Calculated properties

Q: What does SCAN give for thallium bismuth telluride (space group R-3m)?
A: The cell volume (hexagonal axes, Z = 3) is 418.9 Å³ and the volume per atom is 34.91 Å³.

Q: What does rVV10 give for RuNiMgGa (space group F-43m)?
A: The volume of the conventional unit cell (16 atoms) is 222.2 Å³.

Q: What does PET-OMat-S (machine-learned potential) give for Zr2ZnN (space group Cmcm)?
A: The cell volume V is 252.0 Å³ and the number of formula units Z is 4.

Task: estimate the SOGGA result for Ga4SbAs3 (space group P-43m).
Answer: volume of the conventional unit cell (8 atoms) 190.6 Å³

Q: What does r²SCAN give for Ba3Ga2Al3 (space group P63/mmc)?
A: The volume of the unit cell (16 atoms) is 450.6 Å³.

Task: estimate the PBEsol result for Ba2AlVO6 (space group Fm-3m).
Answer: cell volume V (40 atoms) 468.6 Å³

Task: estimate the OFR2 result for Ga3LiCa (space group I-4m2).
Answer: cell volume V (Z = 2) 188.2 Å³

Q: What does MS-B86bl give for cubic trivanadium silicide?
A: The conventional cell volume is 103.1 Å³ and the number of formula units Z is 2.